1. melt-quenched amorphous Zr–Al–O (18.2 at.% Zr, 18.2 at.% Al and 63.6 at.% O), C interstitial (C_i): HSE06 (remark: this method missed its lab check; a learned potential made the glass; only 3 of 6 sites gave a value) std. dev. over sites, vertical level vs. VBM, +3 → +2 0.60 eV, std. dev. over sites, vertical level vs. VBM, 0 → -1 0.12 eV